- orthorhombic YCoGa4 (Pmma): r²SCAN principal EFG component V_zz at the Y site 5.10 ×10²¹ V/m², asymmetry parameter of the electric field gradient at Y 0.44, principal EFG component V_zz at the Co site -1.99 ×10²¹ V/m², asymmetry parameter of the electric field gradient at Co 0.84, magnitude of C_Q(Co) 20.2 MHz, highest Co NQR frequency 4.01 MHz
- orthorhombic YSi3 (Cmcm): r²SCAN principal EFG component V_zz at the Y site -2.44 ×10²¹ V/m², asymmetry parameter of the electric field gradient at Y 0.02
- monoclinic NaV(HPO4)2 (C2/c): r2SCAN+U principal EFG component V_zz at the Na site -1.56 ×10²¹ V/m², asymmetry parameter of the electric field gradient at Na 0.26, magnitude of C_Q(Na) 3.93 MHz, highest Na NQR frequency 1.99 MHz, principal EFG component V_zz at the V site -7.27 ×10²¹ V/m², asymmetry parameter of the electric field gradient at V 0.16
- hexagonal Ta2Fe3Rh (P63/mmc): r²SCAN principal EFG component V_zz at the Rh site 1.60 ×10²¹ V/m², asymmetry parameter of the electric field gradient at Rh 0.00
- rhombohedral CuIrS2 (R-3m): r²SCAN principal EFG component V_zz at the Cu site -10.5 ×10²¹ V/m², asymmetry parameter of the electric field gradient at Cu 0.00, magnitude of C_Q(Cu) 55.8 MHz, highest Cu NQR frequency 27.9 MHz, principal EFG component V_zz at the S site -1.24 ×10²¹ V/m², asymmetry parameter of the electric field gradient at S 0.00
- hexagonal K2PdO3 (P63/mcm): r²SCAN principal EFG component V_zz at the K site 1.68 ×10²¹ V/m², asymmetry parameter of the electric field gradient at K 0.00, magnitude of C_Q(K) 2.45 MHz, highest K NQR frequency 1.22 MHz, principal EFG component V_zz at the O site -14.5 ×10²¹ V/m², asymmetry parameter of the electric field gradient at O 0.22
- tetragonal LaAu4Sn6 (I-42m): r²SCAN principal EFG component V_zz at the La site 11.1 ×10²¹ V/m², asymmetry parameter of the electric field gradient at La 0.00, magnitude of C_Q(La) 55.3 MHz, highest La NQR frequency 11.8 MHz
- orthorhombic LaNpF6 (Amm2): r2SCAN+U principal EFG component V_zz at the La site 2.34 ×10²¹ V/m², asymmetry parameter of the electric field gradient at La 0.74, magnitude of C_Q(La) 11.7 MHz, highest La NQR frequency 2.35 MHz
- rhombohedral Sc3TiAl8 (R3m): r²SCAN principal EFG component V_zz at the Ti site -0.09 ×10²¹ V/m², asymmetry parameter of the electric field gradient at Ti 0.00, magnitude of C_Q(Ti) 0.510 MHz, highest Ti NQR frequency 0.109 MHz
- trigonal BaCaPd2Zn2 (P-3m1): r²SCAN principal EFG component V_zz at the Zn site 6.54 ×10²¹ V/m², asymmetry parameter of the electric field gradient at Zn 0.00, magnitude of C_Q(Zn) 19.3 MHz, highest Zn NQR frequency 5.79 MHz
- cubic CaCu3Ga2Nb2O12 (Pn-3): r2SCAN+U principal EFG component V_zz at the Ca site 0.00 ×10²¹ V/m², principal EFG component V_zz at the Cu site -11.1 ×10²¹ V/m², asymmetry parameter of the electric field gradient at Cu 0.17, magnitude of C_Q(Cu) 59.0 MHz, highest Cu NQR frequency 29.6 MHz, principal EFG component V_zz at the Ga site -0.49 ×10²¹ V/m²
- Fr2RbYBr6 (Fm-3m): r2SCAN+rVV10 principal EFG component V_zz at the Fr site 0.00 ×10²¹ V/m², principal EFG component V_zz at the Rb site 0.00 ×10²¹ V/m², principal EFG component V_zz at the Y site 0.00 ×10²¹ V/m², principal EFG component V_zz at the Br site 5.46 ×10²¹ V/m², asymmetry parameter of the electric field gradient at Br 0.00, magnitude of C_Q(Br) 40.8 MHz
- W3NiRh4 (I4/mmm): r²SCAN principal EFG component V_zz at the Ni site -1.18 ×10²¹ V/m², asymmetry parameter of the electric field gradient at Ni 0.00, magnitude of C_Q(Ni) 4.62 MHz, highest Ni NQR frequency 2.31 MHz, principal EFG component V_zz at the Rh site -1.28 ×10²¹ V/m², asymmetry parameter of the electric field gradient at Rh 0.93
- rhombohedral BiCuF6 (R-3): r2SCAN+U principal EFG component V_zz at the Bi site -2.92 ×10²¹ V/m², asymmetry parameter of the electric field gradient at Bi 0.46, magnitude of C_Q(Bi) 29.8 MHz, highest Bi NQR frequency 4.88 MHz, principal EFG component V_zz at the Cu site -0.28 ×10²¹ V/m², asymmetry parameter of the electric field gradient at Cu 0.24
- tetragonal SrSnBi2 (P4/mmm): r2SCAN+rVV10 principal EFG component V_zz at the Bi site 64.0 ×10²¹ V/m², asymmetry parameter of the electric field gradient at Bi 0.09, magnitude of C_Q(Bi) 653 MHz, highest Bi NQR frequency 109 MHz
- monoclinic MnICl3 (P21/c): r2SCAN+U+rVV10 principal EFG component V_zz at the Mn site 1.64 ×10²¹ V/m², asymmetry parameter of the electric field gradient at Mn 0.30, magnitude of C_Q(Mn) 13.0 MHz, highest Mn NQR frequency 3.85 MHz, principal EFG component V_zz at the I site 123 ×10²¹ V/m², asymmetry parameter of the electric field gradient at I 0.26
- rhombohedral LiYSe2 (R-3m): r²SCAN principal EFG component V_zz at the Li site 0.013 ×10²¹ V/m², asymmetry parameter of the electric field gradient at Li 0.00, magnitude of C_Q(Li) 0.013 MHz, highest Li NQR frequency 0.006 MHz, principal EFG component V_zz at the Y site 0.43 ×10²¹ V/m², asymmetry parameter of the electric field gradient at Y 0.00
- sodalite-type Li4Be3(AsO4)3Cl: r²SCAN principal EFG component V_zz at the Li site 0.00 ×10²¹ V/m², principal EFG component V_zz at the Be site -0.02 ×10²¹ V/m², asymmetry parameter of the electric field gradient at Be 0.00, magnitude of C_Q(Be) 0.026 MHz, highest Be NQR frequency 0.013 MHz, principal EFG component V_zz at the As site -0.60 ×10²¹ V/m²
- triclinic RbK2TiBr6 (P1): r2SCAN+U+rVV10 principal EFG component V_zz at the Rb site 1.45 ×10²¹ V/m², asymmetry parameter of the electric field gradient at Rb 0.26, magnitude of C_Q(Rb) 4.69 MHz, highest Rb NQR frequency 2.37 MHz, principal EFG component V_zz at the Ti site 8.83 ×10²¹ V/m², asymmetry parameter of the electric field gradient at Ti 0.07
- triclinic C13H14AgBF4N2S2 (P-1): r2SCAN+rVV10 principal EFG component V_zz at the Ag site -21.6 ×10²¹ V/m², asymmetry parameter of the electric field gradient at Ag 0.15, principal EFG component V_zz at the B site -0.108 ×10²¹ V/m², asymmetry parameter of the electric field gradient at B 0.56, magnitude of C_Q(B) 0.106 MHz, highest B NQR frequency 0.056 MHz
- monoclinic Na3MnF7 (Cm): r2SCAN+U principal EFG component V_zz at the Mn site 2.03 ×10²¹ V/m², asymmetry parameter of the electric field gradient at Mn 0.53, magnitude of C_Q(Mn) 16.2 MHz, highest Mn NQR frequency 4.62 MHz
- monoclinic K2PbSc2O6 (C2/m): r²SCAN principal EFG component V_zz at the Sc site 2.94 ×10²¹ V/m², asymmetry parameter of the electric field gradient at Sc 0.09, magnitude of C_Q(Sc) 15.6 MHz, highest Sc NQR frequency 3.35 MHz
- Hf2WIn (P4/mmm): r²SCAN principal EFG component V_zz at the Hf site 4.36 ×10²¹ V/m², asymmetry parameter of the electric field gradient at Hf 0.00, magnitude of C_Q(Hf) 355 MHz, highest Hf NQR frequency 76.2 MHz, principal EFG component V_zz at the W site 26.7 ×10²¹ V/m², asymmetry parameter of the electric field gradient at W 0.00
- tetragonal Sc2PtSn (P4/mmm): r²SCAN principal EFG component V_zz at the Sc site 0.41 ×10²¹ V/m², asymmetry parameter of the electric field gradient at Sc 0.00, magnitude of C_Q(Sc) 2.20 MHz, highest Sc NQR frequency 0.472 MHz, principal EFG component V_zz at the Sn site -15.8 ×10²¹ V/m², asymmetry parameter of the electric field gradient at Sn 0.00